First-principles data

Calculations on SnWO5 [Amm2, #38] with GGA-PBEsol yield a unit cell volume (14 atoms) of 196.6 Å³ and a volume per atom of 14.04 Å³.
Calculations on CaMg5AlIn [C2/c, #15] with GGA-PBEsol yield a unit cell volume of 742.5 Å³ and a number of formula units Z of 4.
Calculations on gamma-TiAl [P4/mmm, #123] with GGA-PBEsol yield a unit cell volume (2 atoms) of 31.75 Å³ and a volume per atom of 15.88 Å³.
Calculations on PbAl2S4 [I422, #97] with vdW-DF2 yield a unit cell volume (14 atoms) of 355.5 Å³ and a volume per atom of 25.39 Å³.